Simulation summary

Q: What does r2SCAN+rVV10 give for triclinic C14H34B18CoOS4 (P1)?
A: The minimum H–O interatomic distance is 0.96 Å, the minimum H–C interatomic distance is 1.08 Å, the minimum H–B interatomic distance is 1.18 Å, the shortest C–C bond length is 1.36 Å, the minimum B–O interatomic distance is 1.41 Å and the minimum C–S interatomic distance is 1.72 Å.

Task: estimate the r2SCAN result for tetragonal Mg2Co5GaB2 (P4/mbm).
Answer: boron 2p occupation number per atom 2.8 and DOS-weighted average of E − EF over occupied B 2p states -4.24 eV

Q: What does r2SCAN give for tetragonal Cs2SCl4IBr (I4mm)?
A: The density is 3.602 g cm⁻³, the mean nearest-neighbor separation is 2.711 Å, the lattice parameter along the a axis is 7.773 Å, the cell length c is 9.867 Å and the average distance from the Cs site to its 12 nearest neighbors is 3.774 Å.

Q: What does r2SCAN give for HfCu4Cd (F-43m)?
A: The electron–phonon coupling constant times mean square phonon energy in r2SCAN is 19 meV² and the α²F-weighted log-average phonon energy from r2SCAN is 13.9 meV.